Computed values

PET-MAD-S 1.6 (machine-learned potential) predicts that In6Ga2Te6SeS (P1) has a volume of the conventional unit cell of 442.0 Å³ and a number of formula units Z of 1.